{"formula": "Sc8CAs3Se3", "sg": "R-3m", "xc": "r²SCAN", "As 4p orbital occupancy per atom": 4.1, "band center ε_4p − E_F of occupied As states [eV]": -3.29, "Se 4p orbital occupancy per atom": 4.8, "band center ε_4p − E_F of occupied Se states [eV]": -4.81}
{"formula": "Pb2CaTeO6", "sg": "P2_1/c", "xc": "r²SCAN", "Pb 6s orbital occupancy per atom": 1.9, "mean energy of the filled lead 6s states measured from the valence band edge [eV]": -5.61, "Pb 6p orbital occupancy per atom": 1.0, "mean energy of the filled lead 6p states measured from the valence band edge [eV]": -2.78, "Te 5s orbital occupancy per atom": 0.7, "mean energy of the filled tellurium 5s states measured from the valence band edge [eV]": -9.30}
{"formula": "Cr2Ti3SnP6O24", "sg": "P1", "xc": "r2SCAN+U", "Sn 5p orbital occupancy per atom": 0.9, "mean energy of the filled tin 5p states measured from the valence band edge [eV]": -8.53, "P 3p orbital occupancy per atom": 1.0, "mean energy of the filled phosphorus 3p states measured from the valence band edge [eV]": -7.82, "O 2p orbital occupancy per atom": 5.0, "mean energy of the filled oxygen 2p states measured from the valence band edge [eV]": -5.56}
{"formula": "ZnIr3", "sg": "C2/m", "xc": "r²SCAN", "Ir 5d orbital occupancy per atom": 8.0, "band center ε_5d − E_F of occupied Ir states [eV]": -3.54, "Zn 3d orbital occupancy per atom": 10, "band center ε_3d − E_F of occupied Zn states [eV]": -7.45}
{"formula": "GaTi4C2", "sg": "Cmcm", "xc": "r²SCAN", "C 2p orbital occupancy per atom": 3.4, "band center ε_2p − E_F of occupied C states [eV]": -3.23}
{"formula": "RuNi2La4", "sg": "I-42d", "xc": "r²SCAN", "Ru 4d orbital occupancy per atom": 7.4, "band center ε_4d − E_F of occupied Ru states [eV]": -1.95}
{"formula": "ZnMgGeO4", "sg": "P4_122", "xc": "r²SCAN", "O 2p orbital occupancy per atom": 5.2, "mean energy of the filled oxygen 2p states measured from the valence band edge [eV]": -2.74}
{"formula": "In3Pd12Mn", "sg": "P4/mmm", "xc": "r²SCAN", "In 5p orbital occupancy per atom": 1.9, "band center ε_5p − E_F of occupied In states [eV]": -3.64}
{"formula": "Cu8SiS6", "sg": "Pmn2_1", "xc": "r²SCAN", "Cu 3d orbital occupancy per atom": 9.8, "mean energy of the filled copper 3d states measured from the valence band edge [eV]": -2.27, "Si 3p orbital occupancy per atom": 2.2, "S 3p orbital occupancy per atom": 4.9, "mean energy of the filled sulfur 3p states measured from the valence band edge [eV]": -4.72}
{"formula": "MgRbCsI4", "sg": "P2_1/m", "xc": "r2SCAN+rVV10", "Cs 5p orbital occupancy per atom": 6.0, "mean energy of the filled cesium 5p states measured from the valence band edge [eV]": -7.29, "Rb 4p orbital occupancy per atom": 6.0, "mean energy of the filled rubidium 4p states measured from the valence band edge [eV]": -9.87, "I 5p orbital occupancy per atom": 5.7, "mean energy of the filled iodine 5p states measured from the valence band edge [eV]": -1.06}
{"formula": "Tl2CoPuCe6", "sg": "Fm-3m", "xc": "r²SCAN", "Ce 5d orbital occupancy per atom": 2.4, "band center ε_5d − E_F of occupied Ce states [eV]": -1.58, "Ce 4f orbital occupancy per atom": 1.1, "band center ε_4f − E_F of occupied Ce states [eV]": -0.73, "Pu 6d orbital occupancy per atom": 2.1, "band center ε_6d − E_F of occupied Pu states [eV]": -2.01}
{"formula": "InGeF3", "sg": "P2_1/m", "xc": "r2SCAN+rVV10", "Ge 4p orbital occupancy per atom": 1.1, "mean energy of the filled germanium 4p states measured from the valence band edge [eV]": -3.89, "F 2p orbital occupancy per atom": 5.6, "mean energy of the filled fluorine 2p states measured from the valence band edge [eV]": -4.79}
{"formula": "AmSb", "sg": "Fm-3m", "xc": "r2SCAN+rVV10", "Am 6d orbital occupancy per atom": 2.0, "Am 5f orbital occupancy per atom": 6.6, "band center ε_5f − E_F of occupied Am states [eV]": -0.56, "Sb 5s orbital occupancy per atom": 1.4, "band center ε_5s − E_F of occupied Sb states [eV]": -8.48, "Sb 5p orbital occupancy per atom": 3.4}
{"formula": "AlGaZn4Pt2", "sg": "P-6m2", "xc": "r²SCAN", "Pt 5d orbital occupancy per atom": 9.2, "band center ε_5d − E_F of occupied Pt states [eV]": -4.21, "Zn 3d orbital occupancy per atom": 10, "band center ε_3d − E_F of occupied Zn states [eV]": -7.56, "Ga 4s orbital occupancy per atom": 1.4, "band center ε_4s − E_F of occupied Ga states [eV]": -7.06}
{"formula": "Al2PtMg", "sg": "Cmcm", "xc": "r²SCAN", "Pt 5d orbital occupancy per atom": 9.1, "band center ε_5d − E_F of occupied Pt states [eV]": -4.36, "Al 3p orbital occupancy per atom": 2.5, "band center ε_3p − E_F of occupied Al states [eV]": -3.58}
{"formula": "Au4InAl", "sg": "C2/m", "xc": "r²SCAN", "Au 5d orbital occupancy per atom": 9.7, "band center ε_5d − E_F of occupied Au states [eV]": -4.93, "In 5s orbital occupancy per atom": 1.3, "band center ε_5s − E_F of occupied In states [eV]": -6.06, "In 5p orbital occupancy per atom": 2.3, "band center ε_5p − E_F of occupied In states [eV]": -4.27}
{"formula": "InBe2RbCl6", "sg": "C2/c", "xc": "r2SCAN+rVV10", "Rb 4p orbital occupancy per atom": 6.0, "mean energy of the filled rubidium 4p states measured from the valence band edge [eV]": -9.51, "In 5s orbital occupancy per atom": 1.9, "mean energy of the filled indium 5s states measured from the valence band edge [eV]": -1.69, "In 5p orbital occupancy per atom": 0.7, "Cl 3p orbital occupancy per atom": 5.4}
{"formula": "Sn4GaMg4", "sg": "I4/mmm", "xc": "r²SCAN", "Ga 4s orbital occupancy per atom": 1.5, "band center ε_4s − E_F of occupied Ga states [eV]": -5.88, "Ga 4p orbital occupancy per atom": 2.6, "band center ε_4p − E_F of occupied Ga states [eV]": -3.47, "Sn 5s orbital occupancy per atom": 1.7, "band center ε_5s − E_F of occupied Sn states [eV]": -6.93}
{"formula": "Ba6Au3F", "sg": "Cmc21", "xc": "r²SCAN", "Ba 5p orbital occupancy per atom": 6.0, "band center ε_5p − E_F of occupied Ba states [eV]": -14.55, "Au 5d orbital occupancy per atom": 9.8, "band center ε_5d − E_F of occupied Au states [eV]": -4.68, "F 2p orbital occupancy per atom": 5.7, "band center ε_2p − E_F of occupied F states [eV]": -7.21}
{"formula": "Ca2NiPd3Ga4", "sg": "P-4m2", "xc": "r²SCAN", "Ni 3d orbital occupancy per atom": 8.9, "band center ε_3d − E_F of occupied Ni states [eV]": -1.79, "Pd 4d orbital occupancy per atom": 9.3, "band center ε_4d − E_F of occupied Pd states [eV]": -3.64, "Ga 4s orbital occupancy per atom": 1.3, "band center ε_4s − E_F of occupied Ga states [eV]": -6.58}
{"formula": "BaZnBi2", "sg": "I4/mmm", "xc": "r2SCAN+rVV10", "Ba 5p orbital occupancy per atom": 6.0, "band center ε_5p − E_F of occupied Ba states [eV]": -13.79, "Zn 3d orbital occupancy per atom": 10, "band center ε_3d − E_F of occupied Zn states [eV]": -7.59, "Bi 6s orbital occupancy per atom": 1.9, "band center ε_6s − E_F of occupied Bi states [eV]": -10.68}
{"formula": "C5H3BrO2", "sg": "Pna21", "xc": "r2SCAN+rVV10", "C 2p orbital occupancy per atom": 2.6, "mean energy of the filled carbon 2p states measured from the valence band edge [eV]": -5.51, "H 1s orbital occupancy per atom": 0.7, "mean energy of the filled hydrogen 1s states measured from the valence band edge [eV]": -6.28, "O 2p orbital occupancy per atom": 4.4, "mean energy of the filled oxygen 2p states measured from the valence band edge [eV]": -4.33}
{"formula": "Ir6NiMn", "sg": "P4/mmm", "xc": "r²SCAN", "Mn 3d orbital occupancy per atom": 5.6, "band center ε_3d − E_F of occupied Mn states [eV]": -3.13, "Ni 3d orbital occupancy per atom": 8.7, "band center ε_3d − E_F of occupied Ni states [eV]": -2.61, "Ir 5d orbital occupancy per atom": 7.9, "band center ε_5d − E_F of occupied Ir states [eV]": -3.70}
{"formula": "PbSF", "sg": "Cmce", "xc": "r2SCAN+rVV10", "F 2p orbital occupancy per atom": 5.6, "mean energy of the filled fluorine 2p states measured from the valence band edge [eV]": -5.33}
{"formula": "SnNi3Li4O8", "sg": "C2/m", "xc": "r2SCAN+U", "Ni 3d orbital occupancy per atom": 8.1, "mean energy of the filled nickel 3d states measured from the valence band edge [eV]": -3.41, "Sn 5s orbital occupancy per atom": 0.6, "mean energy of the filled tin 5s states measured from the valence band edge [eV]": -6.95, "Sn 5p orbital occupancy per atom": 0.9, "mean energy of the filled tin 5p states measured from the valence band edge [eV]": -4.84}
{"formula": "Rb2Cu2MnTe4", "sg": "C2/m", "xc": "r2SCAN+rVV10", "Te 5s orbital occupancy per atom": 1.8, "band center ε_5s − E_F of occupied Te states [eV]": -10.91, "Te 5p orbital occupancy per atom": 4.8, "band center ε_5p − E_F of occupied Te states [eV]": -2.32}
{"formula": "ZnFe2MnC", "sg": "P4/mmm", "xc": "r²SCAN", "Mn 3d orbital occupancy per atom": 5.7, "band center ε_3d − E_F of occupied Mn states [eV]": -2.80, "Fe 3d orbital occupancy per atom": 6.7, "band center ε_3d − E_F of occupied Fe states [eV]": -2.78, "Zn 3d orbital occupancy per atom": 10, "band center ε_3d − E_F of occupied Zn states [eV]": -7.36}
{"formula": "UO2(O2)·4H2O", "sg": "C2/c", "xc": "r2SCAN+rVV10", "U 6d orbital occupancy per atom": 1.6, "mean energy of the filled uranium 6d states measured from the valence band edge [eV]": -3.28, "U 5f orbital occupancy per atom": 2.6, "mean energy of the filled uranium 5f states measured from the valence band edge [eV]": -1.65, "O 2p orbital occupancy per atom": 4.7, "mean energy of the filled oxygen 2p states measured from the valence band edge [eV]": -3.29}
{"formula": "C16H20Mo6N6O22Zn", "sg": "P-1", "xc": "r2SCAN+rVV10", "O 2p orbital occupancy per atom": 4.8, "mean energy of the filled oxygen 2p states measured from the valence band edge [eV]": -2.57, "N 2p orbital occupancy per atom": 3.4, "mean energy of the filled nitrogen 2p states measured from the valence band edge [eV]": -5.38, "H 1s orbital occupancy per atom": 0.6, "mean energy of the filled hydrogen 1s states measured from the valence band edge [eV]": -6.27}
{"formula": "C10H9ClN2O", "sg": "P-1", "xc": "r2SCAN+rVV10", "C 2p orbital occupancy per atom": 2.7, "mean energy of the filled carbon 2p states measured from the valence band edge [eV]": -5.28, "H 1s orbital occupancy per atom": 0.6, "mean energy of the filled hydrogen 1s states measured from the valence band edge [eV]": -6.27, "O 2p orbital occupancy per atom": 4.7, "mean energy of the filled oxygen 2p states measured from the valence band edge [eV]": -3.47}
{"formula": "C10H8N6", "sg": "P21", "xc": "r2SCAN+rVV10", "C 2p orbital occupancy per atom": 2.7, "mean energy of the filled carbon 2p states measured from the valence band edge [eV]": -4.94, "H 1s orbital occupancy per atom": 0.7, "mean energy of the filled hydrogen 1s states measured from the valence band edge [eV]": -6.41, "N 2p orbital occupancy per atom": 3.3, "mean energy of the filled nitrogen 2p states measured from the valence band edge [eV]": -4.65}
{"formula": "Sn2InZr", "sg": "P4/mmm", "xc": "r²SCAN", "Sn 5s orbital occupancy per atom": 1.4, "band center ε_5s − E_F of occupied Sn states [eV]": -7.13, "Sn 5p orbital occupancy per atom": 2.6, "band center ε_5p − E_F of occupied Sn states [eV]": -2.97}